Simulation summary

[HSE06 + SOC] AlGeTe3 [P-31m], holes: 900 K Seebeck coefficient when doped to 1e+18 carriers per cubic centimeter = 679 uV/K, 900 K Seebeck coefficient when doped to 1e+19 carriers per cubic centimeter = 483 uV/K, 900 K Seebeck coefficient when doped to 1e+20 carriers per cubic centimeter = 298 uV/K, 900 K Seebeck coefficient when doped to 1e+21 carriers per cubic centimeter = 152 uV/K
[r2SCAN + SOC] BaCu7K3S6 [No. 12], holes (remark: The undoped crystal's own electrons and holes change the coefficient by 10 μV/K or more up to 10¹⁸ per cm³ at 300 K, up to 10¹⁹ at 600 K and up to 10²⁰ at 900 K, and the second set's often at heavier doping and lower temperature too. Those values, of which some even have their sign reversed, hang on the gap, and on giving electrons and holes the same relaxation time. r2SCAN usually makes a gap too narrow. HSE06 gives these bands a gap of 1.12 eV): 900 K Seebeck coefficient when doped to 1e+18 carriers per cubic centimeter = -102 uV/K, 900 K Seebeck coefficient when doped to 1e+19 carriers per cubic centimeter = -58 uV/K, 900 K Seebeck coefficient when doped to 1e+20 carriers per cubic centimeter = 210 uV/K, 900 K Seebeck coefficient when doped to 1e+21 carriers per cubic centimeter = 121 uV/K
[r2SCAN + SOC] C3FLa2NaO9 [No. 187], electrons (remark: The electrons are so heavy that they may hop rather than move in bands, which the calculation assumes): 900 K Seebeck coefficient when doped to 1e+18 carriers per cubic centimeter = -828 uV/K, 900 K Seebeck coefficient when doped to 1e+19 carriers per cubic centimeter = -629 uV/K, 900 K Seebeck coefficient when doped to 1e+20 carriers per cubic centimeter = -431 uV/K, 900 K Seebeck coefficient when doped to 1e+21 carriers per cubic centimeter = -236 uV/K
[HSE06 + SOC] bismuth(III) telluride (Bi2Te3) [No. 164], electrons: 900 K Seebeck coefficient when doped to 1e+18 carriers per cubic centimeter = -41 uV/K, 900 K Seebeck coefficient when doped to 1e+19 carriers per cubic centimeter = -59 uV/K, 900 K Seebeck coefficient when doped to 1e+20 carriers per cubic centimeter = -83 uV/K
[r2SCAN + SOC] Ca4O9V2 [No. 165], electrons (remark: The electrons are so heavy that they may hop rather than move in bands, which the calculation assumes): 900 K Seebeck coefficient when doped to 1e+18 carriers per cubic centimeter = -866 uV/K, 900 K Seebeck coefficient when doped to 1e+19 carriers per cubic centimeter = -668 uV/K, 900 K Seebeck coefficient when doped to 1e+20 carriers per cubic centimeter = -469 uV/K, 900 K Seebeck coefficient when doped to 1e+21 carriers per cubic centimeter = -270 uV/K
[r2SCAN + SOC] Al2Mg2Se5 [No. 164], electrons: 900 K Seebeck coefficient when doped to 1e+18 carriers per cubic centimeter = -621 uV/K, 900 K Seebeck coefficient when doped to 1e+19 carriers per cubic centimeter = -429 uV/K, 900 K Seebeck coefficient when doped to 1e+20 carriers per cubic centimeter = -265 uV/K, 900 K Seebeck coefficient when doped to 1e+21 carriers per cubic centimeter = -120 uV/K
[r2SCAN + SOC] Al2MgO16Si6 [No. 1], electrons: 900 K Seebeck coefficient when doped to 1e+18 carriers per cubic centimeter = -556 uV/K, 900 K Seebeck coefficient when doped to 1e+19 carriers per cubic centimeter = -359 uV/K, 900 K Seebeck coefficient when doped to 1e+20 carriers per cubic centimeter = -173 uV/K
[r2SCAN + SOC] Ag2MgSnS4 [I-4], holes (remark: The undoped crystal's own electrons and holes change the coefficient by 10 μV/K or more up to 10¹⁸ per cm³ at 900 K, and the second set's often at heavier doping and lower temperature too. Those values hang on the gap, and on giving electrons and holes the same relaxation time. r2SCAN usually makes a gap too narrow. HSE06 gives these bands a gap of 1.94 eV): 900 K Seebeck coefficient when doped to 1e+18 carriers per cubic centimeter = 761 uV/K, 900 K Seebeck coefficient when doped to 1e+19 carriers per cubic centimeter = 576 uV/K, 900 K Seebeck coefficient when doped to 1e+20 carriers per cubic centimeter = 380 uV/K, 900 K Seebeck coefficient when doped to 1e+21 carriers per cubic centimeter = 198 uV/K
[r2SCAN + SOC] Al8C7Zr [No. 166], electrons (remark: The undoped crystal's own electrons and holes change the coefficient by 10 μV/K or more up to 10²⁰ per cm³ at 300 K, up to 10²⁰ at 600 K and up to 10²⁰ at 900 K, and the second set's often at heavier doping and lower temperature too. Those values hang on the overlap, and on giving electrons and holes the same relaxation time. r2SCAN can close a real gap. HSE06 gives these bands a gap of 0.30 eV): 900 K Seebeck coefficient when doped to 1e+18 carriers per cubic centimeter = -61 uV/K, 900 K Seebeck coefficient when doped to 1e+19 carriers per cubic centimeter = -62 uV/K, 900 K Seebeck coefficient when doped to 1e+20 carriers per cubic centimeter = -70 uV/K, 900 K Seebeck coefficient when doped to 1e+21 carriers per cubic centimeter = -58 uV/K
[r2SCAN + SOC] neodymium(III) bromide (NdBr3) [No. 63], electrons: 900 K Seebeck coefficient when doped to 1e+18 carriers per cubic centimeter = -649 uV/K, 900 K Seebeck coefficient when doped to 1e+19 carriers per cubic centimeter = -451 uV/K, 900 K Seebeck coefficient when doped to 1e+20 carriers per cubic centimeter = -257 uV/K, 900 K Seebeck coefficient when doped to 1e+21 carriers per cubic centimeter = -97 uV/K
[HSE06 + SOC] CoAs2 [P21/c], holes: 900 K Seebeck coefficient when doped to 1e+18 carriers per cubic centimeter = 33 uV/K, 900 K Seebeck coefficient when doped to 1e+19 carriers per cubic centimeter = 83 uV/K, 900 K Seebeck coefficient when doped to 1e+20 carriers per cubic centimeter = 222 uV/K, 900 K Seebeck coefficient when doped to 1e+21 carriers per cubic centimeter = 117 uV/K
[HSE06 + SOC] strontium hexafluorotitanate (SrTiF6) [No. 225], electrons (remark: The electrons are so heavy that they may hop rather than move in bands, which the calculation assumes): 900 K Seebeck coefficient when doped to 1e+18 carriers per cubic centimeter = -880 uV/K, 900 K Seebeck coefficient when doped to 1e+19 carriers per cubic centimeter = -682 uV/K, 900 K Seebeck coefficient when doped to 1e+20 carriers per cubic centimeter = -483 uV/K, 900 K Seebeck coefficient when doped to 1e+21 carriers per cubic centimeter = -283 uV/K
[r2SCAN + SOC] actinium tribromide (AcBr3) [No. 176], electrons: 900 K Seebeck coefficient when doped to 1e+18 carriers per cubic centimeter = -608 uV/K, 900 K Seebeck coefficient when doped to 1e+19 carriers per cubic centimeter = -410 uV/K, 900 K Seebeck coefficient when doped to 1e+20 carriers per cubic centimeter = -221 uV/K, 900 K Seebeck coefficient when doped to 1e+21 carriers per cubic centimeter = -88 uV/K
[HSE06 + SOC] cubic zirconium oxide, electrons: 900 K Seebeck coefficient when doped to 1e+18 carriers per cubic centimeter = -717 uV/K, 900 K Seebeck coefficient when doped to 1e+19 carriers per cubic centimeter = -519 uV/K, 900 K Seebeck coefficient when doped to 1e+20 carriers per cubic centimeter = -325 uV/K, 900 K Seebeck coefficient when doped to 1e+21 carriers per cubic centimeter = -165 uV/K
[HSE06 + SOC] BaO5PdY2 [No. 127], electrons: 900 K Seebeck coefficient when doped to 1e+18 carriers per cubic centimeter = -817 uV/K, 900 K Seebeck coefficient when doped to 1e+19 carriers per cubic centimeter = -618 uV/K, 900 K Seebeck coefficient when doped to 1e+20 carriers per cubic centimeter = -420 uV/K, 900 K Seebeck coefficient when doped to 1e+21 carriers per cubic centimeter = -219 uV/K
[r2SCAN + SOC] AgCuGeHgSe4 [No. 82], holes (remark: The undoped crystal's own electrons and holes change the coefficient by 10 μV/K or more up to 10¹⁹ per cm³ at 300 K, up to 10²⁰ at 600 K and up to 10²⁰ at 900 K, and the second set's often at heavier doping and lower temperature too. Those values, of which some even have their sign reversed, hang on the gap, and on giving electrons and holes the same relaxation time. r2SCAN can close a real gap): 900 K Seebeck coefficient when doped to 1e+18 carriers per cubic centimeter = -69 uV/K, 900 K Seebeck coefficient when doped to 1e+19 carriers per cubic centimeter = -44 uV/K, 900 K Seebeck coefficient when doped to 1e+20 carriers per cubic centimeter = 165 uV/K, 900 K Seebeck coefficient when doped to 1e+21 carriers per cubic centimeter = 154 uV/K
[HSE06 + SOC] GaO3Y [No. 15], holes: 900 K Seebeck coefficient when doped to 1e+18 carriers per cubic centimeter = 754 uV/K, 900 K Seebeck coefficient when doped to 1e+19 carriers per cubic centimeter = 555 uV/K, 900 K Seebeck coefficient when doped to 1e+20 carriers per cubic centimeter = 358 uV/K, 900 K Seebeck coefficient when doped to 1e+21 carriers per cubic centimeter = 165 uV/K
[r2SCAN + SOC] hexagonal Ge2Sb2Te5 [P-3m1], holes (remark: The undoped crystal's own electrons and holes change the coefficient by 10 μV/K or more up to 10¹⁹ per cm³ at 300 K, up to 10²⁰ at 600 K and up to 10²⁰ at 900 K, and the second set's often at heavier doping and lower temperature too. Those values, of which some even have their sign reversed, hang on the gap, and on giving electrons and holes the same relaxation time. r2SCAN usually makes a gap too narrow. HSE06 gives these bands a gap of 0.09 eV): 900 K Seebeck coefficient when doped to 1e+18 carriers per cubic centimeter = -4 uV/K, 900 K Seebeck coefficient when doped to 1e+19 carriers per cubic centimeter = 0 uV/K, 900 K Seebeck coefficient when doped to 1e+20 carriers per cubic centimeter = 38 uV/K, 900 K Seebeck coefficient when doped to 1e+21 carriers per cubic centimeter = 40 uV/K
[r2SCAN + SOC] cyclopentadienylcesium (C5H5Cs) [No. 62], holes (remark: The holes are so heavy that they may hop rather than move in bands, which the calculation assumes): 900 K Seebeck coefficient when doped to 1e+18 carriers per cubic centimeter = 869 uV/K, 900 K Seebeck coefficient when doped to 1e+19 carriers per cubic centimeter = 671 uV/K, 900 K Seebeck coefficient when doped to 1e+20 carriers per cubic centimeter = 472 uV/K, 900 K Seebeck coefficient when doped to 1e+21 carriers per cubic centimeter = 273 uV/K
[HSE06 + SOC] PbZrF6 [Cmme], electrons: 900 K Seebeck coefficient when doped to 1e+18 carriers per cubic centimeter = -790 uV/K, 900 K Seebeck coefficient when doped to 1e+19 carriers per cubic centimeter = -592 uV/K, 900 K Seebeck coefficient when doped to 1e+20 carriers per cubic centimeter = -393 uV/K, 900 K Seebeck coefficient when doped to 1e+21 carriers per cubic centimeter = -191 uV/K
[r2SCAN + SOC] Al4O11Y4 [No. 1], electrons: 900 K Seebeck coefficient when doped to 1e+18 carriers per cubic centimeter = -741 uV/K, 900 K Seebeck coefficient when doped to 1e+19 carriers per cubic centimeter = -543 uV/K, 900 K Seebeck coefficient when doped to 1e+20 carriers per cubic centimeter = -346 uV/K, 900 K Seebeck coefficient when doped to 1e+21 carriers per cubic centimeter = -155 uV/K
[HSE06 + SOC] IrPSr [No. 198], electrons: 900 K Seebeck coefficient when doped to 1e+18 carriers per cubic centimeter = 11 uV/K, 900 K Seebeck coefficient when doped to 1e+19 carriers per cubic centimeter = 11 uV/K, 900 K Seebeck coefficient when doped to 1e+20 carriers per cubic centimeter = 11 uV/K, 900 K Seebeck coefficient when doped to 1e+21 carriers per cubic centimeter = 8 uV/K
[HSE06 + SOC] As2S4Sn3Te2 [No. 166], holes: 900 K Seebeck coefficient when doped to 1e+18 carriers per cubic centimeter = 40 uV/K, 900 K Seebeck coefficient when doped to 1e+19 carriers per cubic centimeter = 112 uV/K, 900 K Seebeck coefficient when doped to 1e+20 carriers per cubic centimeter = 216 uV/K, 900 K Seebeck coefficient when doped to 1e+21 carriers per cubic centimeter = 81 uV/K